Computed values

At the PBE0 level, cubic CsSrCl3 in Pm-3m shows a magnetic moment per formula unit of 0.00 μB.